Compound  Space group  Functional  Result  measured
NaCu3O4  No. 123  r2SCAN  mass per unit volume 4.75 g cm⁻³; formation energy with respect to competing phases 69 meV atom⁻¹; energy of cohesion 3.91 eV per atom  -
PtS (platinous sulfide)  No. 131  PBEsol  Voigt–Reuss–Hill shear modulus 33.86 GPa; modulus of elasticity (Hill average) 94.48 GPa; elastic stiffness c11 211.4 GPa; elastic stiffness c12 66.70 GPa; elastic stiffness c13 140.8 GPa  -
BeF2 (beryllium difluoride)  No. 169  r2SCAN  mass per unit volume 2.00 g cm⁻³; formation energy with respect to competing phases 10 meV atom⁻¹; energy of cohesion 5.35 eV per atom  BeF2 (amorphous): density 1.986 g/cm³ (298 K); BeF2 (phase not stated): cohesive energy 359.4 kcal/mol, or 5.195 eV per atom
Na4CrO2F3  No. 11  r2SCAN+rVV10  mass per unit volume 3.50 g cm⁻³; formation energy with respect to competing phases 69 meV atom⁻¹; energy of cohesion 4.32 eV per atom  -
Ti3W2O11Cl2  P21  r2SCAN  formation energy from the elements -2.64 eV per atom  -
SrGd6Pd3  No. 186  r2SCAN  largest atomic magnetic moment 7.37 Bohr magnetons; magnetization 1.96 T; absolute spin polarisation at the Fermi level 39 %; energy by which FM order is favored over the best competing order 22 meV per magnetic atom  -
V3IrN  R-3c  r2SCAN  total magnetic moment per atom 0.00 Bohr magnetons per atom  -
LiMg2Zr  No. 123  r2SCAN  atomic volume 21.5 Å³ per atom  -